| Crystal | Space group | Case | Theory | Remark | Formation energy (E_F = E_g/2) [eV] |
|---|---|---|---|---|---|
| GaAl3N4 | Pmn21 | O on N's site, site 4b at 0.24 0.66 0.38, in the growth that favours it most | r²SCAN with HSE06 band edges | - | 0.41 |
| beta-RbNdMo₂O₈ | - | Vac_Nd, at the chemical potential limit most favorable to the defect | r²SCAN with HSE06 band edges | further charges may be stable | 4.71 |
| cinnabar-type HgSe | P3221 | interstitial Se, in the growth that favours it most | r²SCAN+rVV10 with HSE06 band edges | - | 1.27 |
| AgC₃N₂H₆S | P1̄ | O_N, 2i site at (0.4, 0.26, 0.93), in equilibrium with the host's decomposition products | r²SCAN+rVV10 with HSE06 band edges | further charges may be stable | 1.77 |
| wurtzite cadmium selenide | - | Br_Se, at the chemical potential limit most favorable to the defect | r²SCAN+rVV10 with HSE06 band edges | further charges may be stable | -0.22 |
| rock-salt strontium telluride | - | N_Te, at the chemical potential limit most favorable to the defect | r²SCAN+rVV10 with HSE06 band edges | further charges may be stable | 2.26 |
| Ba₂YAlSe₅ | P1̄ | Vac_Al, at the chemical potential limit most favorable to the defect | r²SCAN+rVV10 with HSE06 band edges | further charges may be stable | 1.48 |
| wurtzite-stannite copper cadmium germanium sulfide | Pmn2₁ | Vac_S, 4b (0.23 0.84 0.86), allowed μ_i giving the lowest defect E_form | r²SCAN with HSE06 band edges | further charges may be stable | 1.34 |
| Ba₂MgBiSb | Cmc2₁ | La_Ba, at (0, 0.03, 0) on Wyckoff site 4a, growth optimized to form this defect | r²SCAN+rVV10 with HSE06 band edges | further charges may be stable | -0.08 |
| ilmenite-type CuVO3 | R-3 | Dy on Cu's site, in the growth that favours it most | r²SCAN with HSE06 band edges | further charges may be stable | 1.70 |
| C₁₀H₁₂CdN₄O₄ | P1̄ | Vac_H, 2i site at (0.32, 0.55, 0.2), in equilibrium with the host's decomposition products | r²SCAN+rVV10 with HSE06 band edges | - | 1.56 |
| YCoO3 | Pnma | interstitial O, in equilibrium with the phases into which the crystal would decompose | r²SCAN with HSE06 band edges | further charges may be stable | 3.53 |
| Ca₃MgO₄ | Cmmm | Cl_O, Wyck. 4h, x/a = 0.26, y/b = 0, z/c = 0.5, allowed chemical potentials that minimize the defect's E_f | r²SCAN with HSE06 band edges | further charges may be stable | 0.40 |
| Ca6Bi2AsP | P21/c | O on P's site, in the growth that favours it most | r²SCAN+rVV10 with HSE06 band edges | - | 1.38 |
| Cu₂CdSnTe₄ | I4̄2m | Vac_Te, at the chemical potential limit most favorable to the defect | r²SCAN+rVV10 with HSE06 band edges | further charges may be stable | 1.55 |
| Ca₃Ge₂P₄ | P2₁/c | Vac_Ge, 4e site, x = 0.21, y = 0.63, z = 0.03, in the growth limit that most favours the defect | r²SCAN with HSE06 band edges | - | 1.50 |
| Ca5MgTe6 | C2/m | interstitial Te, in the growth that favours it most | r²SCAN+rVV10 with HSE06 band edges | further charges may be stable | 2.28 |
| bismuth copper oxyselenide | P4/nmm | Hᵢ, at the chemical potential limit most favorable to the defect | r²SCAN with HSE06 band edges | further charges may be stable | 1.52 |
| RbCu₂VS₄ | Ama2 | Va_S, 4b (0.25 0.3 0.51), allowed μ_i giving the lowest defect E_form | r²SCAN with HSE06 band edges | further charges may be stable | 1.95 |
| CdInPS | R3m | Vac_S, at the chemical potential limit most favorable to the defect | r²SCAN+rVV10 with HSE06 band edges | - | 1.41 |
| delafossite LaCuO₂ | R3̄m | Hᵢ, at the chemical potential limit most favorable to the defect | r²SCAN with HSE06 band edges | further charges may be stable | 1.79 |
| P₂TeS₆ | R3 | O_S, 9b (-0.01 0.31 0.97), allowed μ_i giving the lowest defect E_form | r²SCAN+rVV10 with HSE06 band edges | further charges may be stable | 0.65 |
| Sn2O(CN2) | Pccn | Sn vacancy, in equilibrium with the phases into which the crystal would decompose | r²SCAN with HSE06 band edges | - | 0.64 |
| samarium oxyfluoride | R3̄m | Hᵢ, at the chemical potential limit most favorable to the defect | r²SCAN with HSE06 band edges | - | 1.41 |